First-principles data

Ni<sub>3</sub>As<sub>2</sub>O<sub>8</sub> (P-1), at a temperature of 600 K | r2SCAN+U | lattice thermal conductivity within one 100 nm grain (a): 2.5 W/(m K) | lattice thermal conductivity within one 100 nm grain (b): 2.4 W/(m K) | lattice thermal conductivity within one 100 nm grain (c): 2.2 W/(m K)
Ca3NiCu2Al6 (R-3m) | r2SCAN | elastic constant (C11): 147 GPa | elastic constant (C12): 36.7 GPa | elastic constant (C13): 47.1 GPa | elastic constant (C33): 158 GPa | elastic constant (C44): 60.0 GPa | elastic constant (C14): 1.0 GPa
Mg2GaSn3 (P4/mmm) | r2SCAN | electrons per atom (filled shells, Ga 4s): 1.5 | band centre from the Fermi level (filled shells, Ga 4s): -5.14 eV | electrons per atom (filled shells, Ga 4p): 1.9 | band centre from the Fermi level (filled shells, Ga 4p): -4.16 eV | electrons per atom (filled shells, Sn 5s): 1.7 | band centre from the Fermi level (filled shells, Sn 5s): -6.89 eV
LaRh3SiB (Cmcm) | r2SCAN | mean interband ε2 from 800 to 2500 nm: 24
In<sub>4</sub>Ti<sub>2</sub>Hf<sub>3</sub> (C2/m) | r2SCAN | elastic constant (C44): 72.8 GPa | elastic constant (C55): 44.1 GPa | elastic constant (C66): 85.2 GPa | elastic constant (C15): 12.2 GPa | elastic constant (C25): -17.3 GPa | elastic constant (C35): 7.7 GPa
InSbSe<sub>3</sub> (103) (Pnma), top layer Se, then Sb, Se, 2 Se, Se, InSe and Sb | r2SCAN+rVV10 | surface energy: 0.30 J/m²
GaSb, Cr<sub>i</sub> migration, charge state +1, unpaired electrons: 5 | RPA+ on r2SCAN's orbitals | migration barrier (in all three dimensions): 0.35 eV
Cd<sub>2</sub>Mg<sub>2</sub>CsAs<sub>3</sub> (P4mm) | r2SCAN | lowest optical phonon at the zone centre (negative if imaginary): 40.44 cm⁻¹ | mean lattice thermal conductivity at 300 K: 1.320 W/(m K) | lattice thermal conductivity across the c axis at 300 K: 1.761 W/(m K) | lattice thermal conductivity along the c axis at 300 K: 0.437 W/(m K) | mean lattice thermal conductivity at 300 K with a single isotope of each element: 1.348 W/(m K)
Ca<sub>2</sub>Ba<sub>2</sub>IBr<sub>7</sub> (Cm), in the Sr<sub>2</sub>Ca<sub>2</sub>IBr<sub>7</sub> lattice | r2SCAN+D3(BJ) | calculated smallest direct gap: 4.216 eV
SnMgAg (I4mm), in the AgInSn lattice | LDA (remark: doubtful) | mean Fermi velocity: 10.04 10⁵ m/s
BaAl<sub>2</sub>O<sub>6</sub>Te (P2<sub>1</sub>2<sub>1</sub>2<sub>1</sub>) | r2SCAN | formation energy: -2.67 eV per atom
gamma-InSe (R3m), at a temperature of 600 K | r2SCAN+rVV10 | frequency below which heat is carried (50%): 40 cm-1 | frequency below which heat is carried (90%): 75 cm-1
A15 GaV<sub>3</sub> | r2SCAN+rVV10 | spin moment of V: 1.14 μB
Cu<sub>2</sub>PdHf (Pmmn) | r2SCAN | states at Fermi level with spin-orbit coupling: 0.42 per eV per atom
2H-WSe<sub>2</sub>, Ni<sub>W</sub> defect | HSE06 (remark: further charges may be stable) | transition level above valence band (+1/0): 0.16 eV | transition level below conduction band (+1/0): 1.36 eV | transition level above valence band (0/-1): 0.64 eV | transition level below conduction band (0/-1): 0.88 eV | transition level above valence band (-1/-2): 1.35 eV | transition level below conduction band (-1/-2): 0.17 eV
CaNaAsO<sub>4</sub> (Pnma) | r2SCAN | rms displacement at 298 K (As, a): 0.077 Å | rms displacement at 298 K (As, b): 0.080 Å | rms displacement at 298 K (As, c): 0.073 Å | rms displacement at 298 K (O, a): 0.101 Å | rms displacement at 298 K (O, b): 0.102 Å | rms displacement at 298 K (O, c): 0.095 Å
Ti3Al2O (P4132) | r2SCAN | quadrupole coupling size (Al): 4.66 MHz | highest NQR line (Al): 1.40 MHz | field gradient Vzz (O): 0.61 ×10²¹ V/m² | field gradient's asymmetry (O): 0.00 | quadrupole coupling size (O): 0.381 MHz | highest NQR line (O): 0.114 MHz
AlCuBa (P2<sub>1</sub>3) | r2SCAN | electrons per atom (filled shells, Ba 5p): 6.0 | band centre from the Fermi level (filled shells, Ba 5p): -13.88 eV | electrons per atom (filled shells, Cu 3d): 9.8 | band centre from the Fermi level (filled shells, Cu 3d): -3.21 eV | electrons per atom (filled shells, Al 3p): 2.9 | band centre from the Fermi level (filled shells, Al 3p): -1.67 eV
InPt<sub>4</sub>La<sub>2</sub>Si<sub>3</sub> (P-4m2) | r2SCAN | bulk modulus: 142 GPa
BiLaF<sub>6</sub> (Amm2) | HSE06 | calculated band gap: 6.57 eV
Bi<sub>2</sub>SrO<sub>4</sub> (C2/m), Sn<sub>Bi</sub> defect | the study of a defect (r2SCAN+rVV10, along one configuration coordinate) | width of the defect's emission band at half its height, at 300 K: 0.55 eV | defect's Huang-Rhys factor: 19.6
Al<sub>2</sub>CaSrSi<sub>2</sub>N<sub>6</sub> (P1) | HSE06 with spin-orbit coupling | share of Rashba's pattern in the conduction edge's spins in HSE06: 0.00 %
Co<sub>2</sub>Sr<sub>2</sub>O<sub>5</sub> (P1) | r2SCAN+U | net magnetic moment: 0.11 μB per atom
Mn2Rh3Ga (Cmmm) | r2SCAN | formation energy: -0.59 eV per atom
LaNi3GaB (P6/mmm) | r2SCAN | interband ε2 (3 eV): 11 | interband ε2 (5 eV): 9.4
CdZnSSe (Pmm2) | WC (remark: doubtful: it includes the strain energy of another functional's geometry) | formation energy: -0.65 eV per atom
W<sub>2</sub>YNaO<sub>8</sub> (I-4) | PBEsol | volume: 12.5 Å³ per atom
Ir<sub>4</sub>Zr<sub>2</sub>P<sub>3</sub> (P-62m) | r2SCAN | electrons per atom (filled shells, Zr 4d): 3.1 | band centre from the Fermi level (filled shells, Zr 4d): -3.11 eV | electrons per atom (filled shells, Ir 5d): 7.9 | band centre from the Fermi level (filled shells, Ir 5d): -4.03 eV | electrons per atom (filled shells, P 3p): 3.5 | band centre from the Fermi level (filled shells, P 3p): -6.09 eV
LiSnBr3 (Cmc21), sheet, 1 layer | vdW-DF2 | cleavage energy: 0.18 J/m²
Fr2KAgF6 (Fm-3m) | r2SCAN | formation energy: -2.34 eV per atom
MoSTe on MoTeSe | r2SCAN+rVV10 with HSE06 band edges (remark: this method failed a lab check: barrier for holes) | hole barrier from the lower sheet into the upper: -0.929 eV
Tl<sub>3</sub>Eu (Pm-3m), Tl<sub>i</sub> migration, path: the easiest | r2SCAN on a learned potential's paths | migration barrier: 0.08 eV